Computed values

compound, symmetry, functional, result, experiment
TlOF, P4/nmm, PBE, density 8.90 g/cm³; energy above competing phases 57 meV/atom; cohesive energy 3.22 eV/atom; states at Fermi level 0.06 per eV per atom, "TlOF (cubic, I213): density = 9.9 g/cm³"
ZnSiB2O6, P2, r2SCAN, density 3.45 g/cm³; energy above competing phases 129 meV/atom; cohesive energy 5.98 eV/atom, -
LiMoIr8, P4/m, r2SCAN, density 19.32 g/cm³; cohesive energy 6.55 eV/atom; states at Fermi level 0.692 per eV per atom, -
Ca3Mg, Pm-3m, PBE, density 1.65 g/cm³; energy above competing phases 35 meV/atom; cohesive energy 1.82 eV/atom; states at Fermi level 1.32 per eV per atom, -
Os2Si3, P-4c2, r2SCAN, density 11.01 g/cm³; energy above competing phases 36 meV/atom; cohesive energy 6.46 eV/atom, "Os2Si3 (orthorhombic, Pbcn): density = 11.15 g/cm³ (X-ray density)"
SrZr(BO3)2, R-3, r2SCAN+rVV10, density 4.06 g/cm³; energy above competing phases 13 meV/atom; cohesive energy 6.97 eV/atom, -
Sr2MnTcO6, I4/m, r2SCAN+U, density 5.82 g/cm³; energy above competing phases 14 meV/atom; states at Fermi level 0.37 per eV per atom, -
Hf3Hg2B4, P-6m2, r2SCAN+rVV10, density 13.05 g/cm³; energy above competing phases 18 meV/atom; cohesive energy 5.94 eV/atom; states at Fermi level 0.23 per eV per atom, -